Simulation summary

PBEsol+D3(BJ) predicts that vacancy-ordered double perovskite Rb2TeBr6 has a unit cell volume (Z = 4) of 1108 Å³.
r²SCAN predicts that Ga4As3N (P-43m, No. 215) has a unit-cell volume (8 atoms) of 155.2 Å³ and a volume per atom of 19.40 Å³.
PBEsol gives ZnHgBe2TeSe3 (Cm, No. 8) a cell volume V of 717.0 Å³ and a number of atoms in the cell of 32.
PBEsol gives cubic BaSnO3 (Pm-3m) a unit cell volume (Z = 1) of 70.18 Å³.